With DFT-r2SCAN, we obtain for orthorhombic V3Cr2B2C3 (No. 65) a total spin moment of 0.00 μB/formula unit.
With r²SCAN+rVV10, we obtain for orthorhombic Mg2ZnTeSe2 (No. 44) a total spin moment of 0.00 μB/formula unit.
Calculations on tetragonal CoNi2Cu2Al5 (No. 99) with PBEsol+SOC yield a total spin moment of 0.46 μB/formula unit.
Calculations on monoclinic Ta4WSe10 (No. 8) with r²SCAN+rVV10 yield a total spin moment of 1.84 μB/formula unit.
With r²SCAN+rVV10, we obtain for tetragonal CaRu2GeAs (No. 107) a total spin moment of 0.00 μB/formula unit.
With r²SCAN+U, we obtain for NiMn4O8 (C2/m) a total spin moment of 12.00 μB/formula unit.
With r²SCAN+rVV10, we obtain for cubic LiGaGe (No. 216) a total spin moment of 0.00 μB/formula unit.
With DFT-r2SCAN, we obtain for cubic Ag2Sc2SF6 (No. 227) a total spin moment of 0.00 μB/formula unit.
With DFT-r2SCAN, we obtain for triclinic Ba5InIr4O18 (No. 1) (remark: the magnetic order is undecided) a total spin moment of 1.00 μB/formula unit.
With DFT (LDA), we obtain for tetragonal Fe7Si (No. 139) a total spin moment of 12.28 μB/formula unit.
With DFT-HSE06, we obtain for cubic CrZn (No. 221) a total spin moment of 0.00 μB/formula unit.
Calculations on tetragonal Ce2BiO2 (No. 139) with revPBE (remark: other calculations of this phase find no net moment) yield a total spin moment of 1.09 μB/formula unit.
Calculations on orthorhombic Mg2CdSe3 (No. 36) with r²SCANh yield a total spin moment of 0.00 μB/formula unit.
With TM, we obtain for tetragonal Cu4MnTe4 (No. 121) a total spin moment of 3.45 μB/formula unit.
With DFT-PBE, we obtain for rhombohedral IrCo (No. 166) (remark: other calculations of this phase find no net moment) a total spin moment of 1.68 μB/formula unit.
With DFT-HSE06, we obtain for rhombohedral ZrAl8C7 (No. 166) a total spin moment of 0.00 μB/formula unit.
Calculations on orthorhombic Sr2ScMn3O7 (No. 47) with DFT-r2SCAN (remark: another spin order may be lower) yield a total spin moment of 12.45 μB/formula unit.
With DFT-r2SCAN, we obtain for orthorhombic ScIrH (No. 51) a total spin moment of 0.00 μB/formula unit.
Calculations on tetragonal KNaRu2As2 (No. 99) with r²SCAN+rVV10 yield a total spin moment of 0.00 μB/formula unit.
With r²SCAN+D3, we obtain for spinel Ni3S4 (remark: D3 may have made this false) a total spin moment of 0.27 μB/formula unit.
Calculations on hexagonal Ba5Nb3O3F20 (No. 176) with DFT-r2SCAN yield a total spin moment of 1.00 μB/formula unit.
Calculations on orthorhombic Ag2PbP2 (No. 63) with DFT-r2SCAN yield a total spin moment of 0.00 μB/formula unit.
Calculations on LiCaAlF6 (LiCAF) with DFT-HSE06 yield a total spin moment of 0.00 μB/formula unit.
Calculations on orthorhombic CaSc3ZrSi5 (No. 40) with DFT-PBE yield a total spin moment of 0.00 μB/formula unit.